DFT results

orthorhombic LaIr2Al10 (Cmcm) by DFT (r2SCAN) => conventional cell volume 857.0 Å³, number of atoms in the cell 52
cubic Cd4OSe3 (P-43m) by DFT (r2SCAN) => unit cell volume (8 atoms) 200.7 Å³, volume per atom 25.09 Å³
rhombohedral Sr3HgPtO6 (R-3c) by DFT (r2SCAN) => conventional cell volume (hexagonal axes) 955.7 Å³, number of atoms in the cell 66
triclinic Ba4GeN4 (P-1) by DFT (r2SCAN) => cell volume 374.6 Å³, number of formula units Z 2
trigonal HfCrCN (P3m1) by DFT (PBEsol) => cell volume V (Z = 1) 39.85 Å³
tetragonal Hf2Zr2MoWIr2 (P-4m2) by DFT (r2SCAN) => unit cell volume 141.8 Å³, number of formula units Z 1
L12 Fe3Pt (Pm-3m) by PET-OMat-S (machine-learned potential) => unit cell volume 52.23 Å³, number of atoms in the cell 4
monoclinic MgV2O6 (C2/m) by PBEsol+U => volume of the unit cell 236.9 Å³, number of atoms in the cell 18
cubic LiCo2Si (Fm-3m) by AM05 => unit cell volume (16 atoms) 157.2 Å³, volume per atom 9.824 Å³
trigonal Y2PI2 (P-3m1) by r2SCAN+rVV10 => cell volume V (Z = 1) 152.7 Å³
rhombohedral La2NiZnS6 (R-3) by SevenNet-0 (machine-learned potential) => volume of the unit cell (hexagonal axes) 597.7 Å³, number of atoms in the cell 30, volume per atom 19.92 Å³
CsCl-type RuSi (Pm-3m) by PET-OMAD-S (machine-learned potential) => unit cell volume (2 atoms) 24.61 Å³